MACE-MPA-0 (machine-learned potential) gives the rubidium manganese bromide Rb₂MnBr₄ (space group I4/mmm) (remark: not the ground state) a volume of 36 Å^3/atom. DFT (r2SCAN) gives the strontium manganese gallium silicide Sr₂Mn₄GaSi₃ (space group Amm2) a DOS near E_F (about ±0.2 eV) of 0.502 states/eV per atom, a spin polarization P close to the Fermi level of -32.16 % and a largest atomic spin magnetic moment of 2.628 Bohr magnetons. DFT (PBEsol) predicts that the uranium oxide UO₃ (space group P6/mmm) (remark: without LO-TO splitting) has a highest-frequency Γ mode without LO–TO splitting of 646 cm⁻¹. r2SCAN+U gives NiO₆PbSe₂ (space group Cmc2₁) (calculated at 300 K) an a-axis phonon thermal conductivity κ_ph of 1.7 W/(m K), a b-direction phonon thermal conductivity k_ph of 1.3 W/(m K) and a κ_ph ∥ c of 0.64 W/(m K). DFT (r2SCAN) gives CaCd3ZnTe5 (space group R3m) a formation energy of -0.7 eV/atom. DFT (r2SCAN) gives L21 AlMn₂Ti an elastic shear modulus of 66 GPa. r2SCAN+rVV10 predicts that the thallium promethium magnesium bromide TlPmMgBr₆ (space group P3̄1c) (remark: 4f levels left out) has an energy above hull (E_hull) of 63 meV/atom, a mass density of 4.58 g/cm³ and an E_form (SOC) of -1.681 eV/atom. DFT (r2SCAN) predicts that the platinum aluminum boride Pt₆Al₂B (space group Fm3̄m) (remark: elastically unstable) has a mass density of 15.8 g/cm³. DFT (r2SCAN) gives Y₃Pt₂Zn₉ intermetallic (space group Immm) an average QTAIM atomic volume of Y of 15.6 Å³, an average QTAIM atomic volume of Pt of 24.0 Å³ and an average QTAIM atomic volume of Zn of 16.5 Å³. PBEsol, with HSE06's band energies predicts that the gallium telluride Ga₂Te₃ (space group Cc) has a percentage of hole resistivity due to acoustic phonon scattering (rounded to the nearest 5%) of 5 %, a hole transport relaxation time τ_h of 43 fs, a hole mobility along the highest-mobility axis (full matrix elements) of 370 cm2/V·s, a magnitude of the Seebeck coefficient at a hole concentration of 10¹⁸ cm⁻³ in that model of 360 μV K⁻¹, a valence-band DOS mass m*_DOS based on HSE06 band energies of 0.39 m_e and a weighted hole mobility μ(m*_DOS/m_e)^(3/2) of 56 cm2/V·s. DFT (r2SCAN) gives MgAg deposited on 6H-SiC(0001) an interface energy per unit area of 1.96 J m-2. DFT (r2SCAN) predicts that the barium scandium fluoride Ba₂ScF₈ (space group C2/m) has a magnitude of the Sc quadrupole coupling constant of 57.2 MHz and a highest Sc NQR frequency of 12.2 MHz. DFT (r2SCAN) predicts that V16CSe15 (space group Fmm2) has a largest atomic magnetic moment of 2.35 Bohr magnetons, a volume magnetization μ_0M of 0.00 T and a ferromagnetic stabilization energy relative to the lowest competing magnetic order of -212 meV per magnetic atom. r2SCAN+rVV10 gives ordered SnTe₀.₇₅S₀.₂₅ (space group R3̄m) an electronic DOS at the Fermi energy of 0.005 per eV per atom. DFT (r2SCAN) gives Ag₇Zn₅In intermetallic (space group Imm2) an ω_p of 5.80 eV, a Fermi velocity v_F (rms) of 9.25 ×10⁵ m/s, a product of electrical resistivity ρ and carrier mean free path λ of 14.0 ×10⁻¹⁶ Ω m², an ω_p,min of 5.62 eV, an ω_p,max of 6.10 eV and a ρλ along the most favorable axis of 12.9 ×10⁻¹⁶ Ω m². DFT (r2SCAN) predicts that Ir-193 Moessbauer spectrometry of SrIrGa₂ intermetallic (space group Cmcm) has an Ir IS vs. Ir metal of 0.80 mm/s.